WC predicts that CeSn (P6₃/mmc) (remark: doubtful: it includes the strain energy of another functional's geometry) has an energy relative to the I41/amd phase of 315.7 meV atom⁻¹.